DFT results

At the r2SCAN meta-GGA level, Li5MgHf18N24 (space group P-3m1) shows a minimum ħω_p over polarizations of 5.24 eV, an E_p,mid/E_p,max of the three principal plasma energies of 1, a fraction of incident solar radiation absorbed by a flat surface of 42 %, a luminous transmittance in daylight (10 nm film) of 92 %, a quasi-static Q_LSPR (−ε_1/ε_2) at 633 nm of 0.30 and a reflectance R at λ = 633 nm of 27 %.